compound & space group & method & result \\
\hline
langbeinite-type Rb$_{2}$Cd$_{2}$(SO$_{4}$)$_{3}$ & - & DFT (r2SCAN) & average Bader charge of Rb 0.91 e; average Bader charge of Cd 1.51 e; average Bader charge of S 4.08 e; average Bader charge of O -1.42 e \\
LaRhGa$_{4}$ & Cmcm & DFT (r2SCAN) & average Bader charge of La 1.41 e; average Bader charge of Rh -1.12 e; average Bader charge of Ga -0.07 e \\
FeAsP & Pmn2$_{1}$ & DFT (r2SCAN) & average Bader charge of Fe 0.33 e; average Bader charge of As -0.09 e; average Bader charge of P -0.24 e \\
Li3AgPu2S6 & C2/m & DFT (r2SCAN) & average Bader charge of Li 0.91 e; average Bader charge of Ag 0.50 e; average Bader charge of Pu 1.95 e; average Bader charge of S -1.19 e \\
Sc9Ga3O2 & P-3m1 & DFT (r2SCAN) & average Bader charge of Sc 1.22 e; average Bader charge of Ga -2.38 e; average Bader charge of O -1.61 e \\
MgHfO$_{3}$ (magnesium hafnate) & Pnma & DFT (r2SCAN) & average Bader charge of Mg 1.76 e; average Bader charge of Hf 2.71 e; average Bader charge of O -1.49 e \\
Mo4AlGeC2 & P-6m2 & DFT (r2SCAN) & average Bader charge of Mo 0.70 e; average Bader charge of Al 0.59 e; average Bader charge of Ge -0.46 e; average Bader charge of C -1.46 e \\
UDy$_{3}$Rb$_{3}$S$_{8}$ & R-3m, no. 166 & r2SCAN+rVV10 & average Bader charge of Rb 0.82 e; average Bader charge of Dy 1.96 e; average Bader charge of U 2.13 e; average Bader charge of S -1.31 e \\
CuPt-ordered InGaAs$_{2}$ & R3m & r2SCAN+rVV10 & average Bader charge of In 0.82 e; average Bader charge of Ga 0.76 e; average Bader charge of As -0.79 e \\
NaAsP2O8 & C2/m & DFT (r2SCAN) & average Bader charge of Na 0.92 e; average Bader charge of As 3.05 e; average Bader charge of P 3.87 e; average Bader charge of O -1.46 e \\
C$_{5}$H$_{6}$NO$_{7}$V$_{3}$ & P2$_{1}$ & r2SCAN+rVV10 & average Bader charge of N -1.37 e; average Bader charge of H 0.21 e; average Bader charge of V 2.14 e; average Bader charge of C 0.20 e; average Bader charge of O -1.04 e \\
CrNiPt$_{6}$ & P4/mmm & DFT (r2SCAN) & average Bader charge of Cr 1.21 e; average Bader charge of Ni 0.53 e; average Bader charge of Pt -0.29 e \\
baddeleyite-type titanium dioxide & P2$_{1}$/c & DFT (r2SCAN) & average Bader charge of Ti 2.34 e; average Bader charge of O -1.17 e \\
YSc2Al6 & P6/mmm & DFT (r2SCAN) & average Bader charge of Y 1.33 e; average Bader charge of Sc 1.37 e; average Bader charge of Al -0.68 e \\
Ba$_{2}$Pd$_{2}$Si & Fdd2 & DFT (r2SCAN) & average Bader charge of Ba 1.17 e; average Bader charge of Pd -0.94 e; average Bader charge of Si -0.46 e \\
Sn$_{3}$GeSe$_{4}$ & P2/c & r2SCAN+rVV10 & average Bader charge of Sn 0.92 e; average Bader charge of Ge 0.70 e; average Bader charge of Se -0.86 e \\